r²SCAN+rVV10 gives a (331)-oriented half-Heusler ZrIrSb surface (remark: may be polar) a surface energy per unit area of 2.14 J m⁻².

DFT-r2SCAN predicts that a (114)-oriented Nb3B4 surface (Immm) has a surface energy per unit area of 2.99 J m⁻².

DFT-r2SCAN gives a (112)-oriented Ga2GeO5 surface (I41/amd) a surface energy per unit area of 1.13 J m⁻².

DFT-r2SCAN predicts that a (01-12)-oriented Pt3ZnB surface (R-3m) has a surface energy per unit area of 1.42 J m⁻².